Computed values

Q: What does GGA-PBEsol give for Mg₄InNbO₈ (F4̄3m, cubic)?
A: The cell volume V is 639.5 Å³ and the number of atoms in the cell is 56.